V<sub>2</sub>IrPd (No. 123) was studied in r2SCAN, where its optical absorption per unit volume of a small spherical particle in water between 400 and 700 nm equals 9.6 μm²/μm³ and its optical absorption per unit volume of a small spherical particle in water between 700 and 1350 nm equals 3.1 μm²/μm³. The (001) face of Ag<sub>2</sub>Cu<sub>3</sub>Al<sub>2</sub> (No. 12) (20.8 Å slab) was studied in PBEsol, where its work function φ equals 4.35 eV. A terbium substitutional on magnesium in Mg<sub>4</sub>Te<sub>3</sub>S (No. 31) (on the 4b lattice site at 0.23, 0.68, 0.0) was studied in r2SCAN+rVV10 with HSE06 band edges (remark: further charges may be stable), where its number of unpaired non-4f electrons (q = +1) equals 0.00 and its number of unpaired non-4f electrons (q = 0) equals 1. Fe3GeC (C2/c) was studied in r2SCAN, where its iron 3d occupation number per atom equals 6.7, its Fe 3d-band center vs. E<sub>F</sub> (occupied states) equals -2.99 eV, its germanium 4s occupation number per atom equals 1.5, its Ge 4s-band center vs. E<sub>F</sub> (occupied states) equals -9.99 eV, its germanium 4p occupation number per atom equals 3.1 and its Ge 4p-band center vs. E<sub>F</sub> (occupied states) equals -4.42 eV.